First-principles data

When NaInSnO4 in Pmc21 is calculated with DFT-r2SCAN, the unit-cell volume (Z = 4) is 344.1 Å³.
We ran r2SCAN+rVV10 on bismuth orthoborate (BiBO3) in R-3c and found that its unit-cell volume (hexagonal axes, Z = 6) is 387.9 Å³ and its volume per atom is 12.93 Å³.
We ran DFT-PBEsol on LuTlSe2 in R-3m and found that its unit-cell volume (hexagonal axes, 12 atoms) is 320.7 Å³.
We ran DFT-PBEsol on Tl3SbTe3 in R3m and found that its unit-cell volume (hexagonal axes) is 699.8 Å³ and its number of atoms in the cell is 21.